zinc-blende InP (F-43m), N on P's site next to P on In's site by r²SCAN → metastable ε(2+/+) − Ev 0.52 eV, metastable ε(+/0) − Ev 0.26 eV
GaAs (gallium arsenide), antisite Ga on the As sublattice complexed with Cu incorporated on the Ga sublattice by HSE06 (remark: Cu_Ga–Ga_As can rearrange into a lower defect) → metastable ε(+/0) − Ev 0.20 eV, metastable Ec − ε(+/0) 1.15 eV
GaP (gallium phosphide), missing P atom complexed with N incorporated on the P sublattice by HSE06 (remark: N_P–v_P can rearrange into a lower defect) → metastable ε(0/−) − Ev 1.03 eV, metastable Ec − ε(0/−) 1.21 eV, metastable ε(−/2−) − Ev 2.00 eV, metastable Ec − ε(−/2−) 0.24 eV
HfO2 (Pca21), Al on Hf's site next to F on O's site by r²SCAN → metastable ε(0/−) − Ev 4.86 eV, metastable ε(−/2−) − Ev 4.61 eV
monoclinic zirconia (P21/c), F interstitial complexed with Ca incorporated on the Zr sublattice by HSE06 (remark: Ca_Zr–F_i can rearrange into a lower defect) → metastable ε(2−/3−) − Ev 1.83 eV, metastable Ec − ε(2−/3−) 3.37 eV
C (Fd-3m), Si on C's site next to interstitial C by HSE06 → metastable ε(0/−) − Ev 3.90 eV, metastable Ec − ε(0/−) 1.41 eV, metastable ε(−/2−) − Ev 3.78 eV, metastable Ec − ε(−/2−) 1.52 eV
AlN (aluminum nitride), Y incorporated on the Al sublattice complexed with Li incorporated on the Al sublattice by PBE0 → metastable ε(0/−) − Ev 1.50 eV
GaN (gallium nitride), F incorporated on the N sublattice complexed with Be incorporated on the Ga sublattice by HSE06 → metastable ε(0/−) − Ev 2.68 eV, metastable Ec − ε(0/−) 0.51 eV
Ge (germanium), H interstitial complexed with a substitutional Si impurity by HSE06 → metastable ε(+/0) − Ev 0.65 eV, metastable Ec − ε(+/0) 0.10 eV
beta-silicon nitride, H interstitial complexed with Ge incorporated on the Si sublattice by r²SCAN → metastable ε(+/0) − Ev 2.91 eV, metastable ε(0/−) − Ev 1.73 eV, metastable ε(−/2−) − Ev 5.07 eV
cubic CaF2 (calcium fluoride) (Fm-3m), H interstitial complexed with a missing F atom by HSE06 → metastable ε(2+/+) − Ev 6.02 eV, metastable Ec − ε(2+/+) 3.43 eV
β-gallium oxide (C2/m), S incorporated on the O sublattice complexed with C incorporated on the O sublattice by r²SCAN (remark: C_O–S_O(+6) may not be converged; the host may rearrange around C_O–S_O(+6)) → metastable ε(6+/5+) − Ev 0.92 eV